First-principles data

ordered MgGe₀.₅Si₀.₅N₂ (Pc) by r²SCAN+rVV10 with independent particles and HSE06's gap, at 589 nm -> birefringence at 589 nm (if below the direct band gap) 0.022, real part of the refractive index at 589 nm (provided the direct gap exceeds the photon energy) 2.07